First-principles data

| Formula | Space group | System | Functional | Remark | Result |
|---|---|---|---|---|---|
| C4H17B11 | P21/m | - | r2SCAN+rVV10 shifted to the HSE06 gap | - | refractive index at long wavelengths 1.80; electronic permittivity 3.25; refractive index at 589 nm 1.84; birefringence at long wavelengths 0.073; birefringence at 589 nm 0.084; Abbe number 32 |
| orthorhombic RhPt3Zn | No. 63 | - | r2SCAN | - | field gradient Vzz (Zn) -0.81 ×10²¹ V/m²; field gradient's asymmetry (Zn) 0.47; quadrupole coupling size (Zn) 2.38 MHz; highest NQR line (Zn) 0.685 MHz |
| tetragonal MnAu7 | No. 139 | - | r2SCAN | - | log moment slope with log volume 0.16; hydrostatic bulk modulus 147 GPa |
| orthorhombic SrAu4Si | No. 63 | - | HSE06 | - | calculated band gap 0.00 eV |
| tetragonal HfTa2O6 | No. 136 | - | r2SCAN | - | electronic permittivity by r2SCAN 9.93 |
| monoclinic ordered Hf0.5Zr0.5I2Cl | No. 5 | ε_biax = +2% in the (001) plane, all other strains zero | r2SCAN+D3(BJ) | - | mean distance to the nearest neighbour 2.708 Å; shortest distance from Hf to its first shell of neighbours 2.510 Å; longest distance from Hf to its first shell of neighbours 2.510 Å |
| hexagonal TmAl3C3 | No. 194 | - | HSE06 | 4f levels left out | calculated least direct gap 1.93 eV |
| orthorhombic Fe2ScO2(BO3) | No. 55 | - | r2SCAN+U | - | elastic constant (C11) 270 GPa; elastic constant (C12) 114 GPa; elastic constant (C13) 104 GPa; elastic constant (C22) 349 GPa; elastic constant (C23) 96.4 GPa; elastic constant (C33) 230 GPa |